Simulation summary

PBE run on AuIr in P-6m2 finished: cell volume V = 32.21 Å³, number of atoms in the cell = 2
PET-MAD-S 1.6 (machine-learned potential) run on Pb4SnS4Se in I4mm finished: unit-cell volume = 541.5 Å³, number of formula units Z = 2, volume per atom = 27.07 Å³
r2SCAN run on As2MgPd7 in I4/mmm finished: conventional cell volume (Z = 2) = 321.6 Å³
r²SCAN+U run on CdF16Mg3V4 in Cmmm finished: unit-cell volume = 585.6 Å³, number of atoms in the cell = 48, volume per atom = 12.20 Å³
PBEsol run on Sc2CoIn in P4/mmm finished: volume of the conventional unit cell = 72.68 Å³, number of atoms in the cell = 4, volume per atom = 18.17 Å³
PBEsol run on CuNiPb2 in P-3m1 finished: cell volume V = 76.72 Å³, number of formula units Z = 1
PBE run on Co in Im-3m finished: volume of the conventional unit cell = 22.29 Å³, number of atoms in the cell = 2
PBE+D3(BJ) run on BrNbSb in P3m1 finished: volume of the conventional unit cell = 69.14 Å³, number of atoms in the cell = 3, volume per atom = 23.05 Å³
r2SCAN run on Co8Al3B in P422 finished: cell volume V = 135.2 Å³, number of formula units Z = 1, volume per atom = 11.26 Å³
MACE-MPA-0 (machine-learned potential) run on Al finished: unit cell volume = 65.87 Å³, number of atoms in the cell = 4, volume per atom = 16.47 Å³
vdW-DF-cx run on Ta3Te2 in I4/mmm finished: volume of the unit cell (10 atoms) = 218.9 Å³
SG4 run on GaN8Sc7 in P4/mmm finished: unit-cell volume = 175.9 Å³, number of formula units Z = 1
SevenNet-0 (machine-learned potential) run on NbO6Pb2Sc in Amm2 finished: unit cell volume (20 atoms) = 290.3 Å³
r²SCAN+D3(BJ) run on HfS9SeSn4 in Cm finished: conventional cell volume (30 atoms) = 699.2 Å³
r2SCAN run on InNi2Ti2 in P4_2/mnm finished: volume of the unit cell (20 atoms) = 294.4 Å³
r2SCAN run on Al4GaNPAs3 in Cm finished: volume of the unit cell (Z = 2) = 389.9 Å³, volume per atom = 19.49 Å³
r²SCAN+rVV10 run on Cd2O3Tl2 in P2_1/c finished: unit cell volume = 244.6 Å³, number of atoms in the cell = 14
r²SCAN+U run on YNiO3 in C2/m finished: unit cell volume (Z = 4) = 211.4 Å³
SevenNet-l3i5+D3(BJ) (machine-learned potential) run on CSe2 in C2221 (remark: doubtful: it relaxed to a cell whose proportions differ from the given one's by over 8%) finished: conventional cell volume (Z = 8) = 458.5 Å³
PBEsol run on Co4Ni3Pd8Pt in R3m finished: cell volume (hexagonal axes, 48 atoms) = 622.6 Å³
BLYP run on CaSn in Cmcm finished: volume of the conventional unit cell = 257.3 Å³, number of atoms in the cell = 8
PBE+D3(BJ) run on O2SnZn in P4mm finished: unit-cell volume = 67.29 Å³, number of formula units Z = 1
SevenNet-l3i5 (machine-learned potential) run on AsSb7Sc6Y2 in Imm2 finished: cell volume = 835.4 Å³, number of formula units Z = 2
RPBE run on ZnNiPCl in I-4m2 finished: unit-cell volume (16 atoms) = 280.0 Å³